Computed values

tetragonal Tl₄SnTe₃ (space group I4/mcm) was studied in r²SCAN+rVV10, where its cell volume equals 1015 Å³ and its number of formula units Z equals 4.
rhombohedral Mg₃Cd₅S₈ (space group R3m) was studied in DFT-r2SCAN, where its unit cell volume (hexagonal axes) equals 1169 Å³, its number of formula units Z equals 3 and its volume per atom equals 24.36 Å³.